SnPb2O6 (P-31m) was studied in r²SCAN+rVV10, where its net moment per formula unit equals 0.00 μB.
Within r²SCAN+rVV10, full-Heusler Ru2MnSb (remark: other calculations of this phase find no net moment) is found to have a magnetic moment per formula unit of 4.07 μB.
TlErSe2 (R-3m) was studied in DFT (PBEsol) (remark: other calculations of this phase find no net moment), where its total magnetic moment equals 2.81 μB per formula unit.
Within DFT (r2SCAN), Os6Mg15Sb2H36 (Pm) is found to have a magnetic moment of 0.00 μB per formula unit.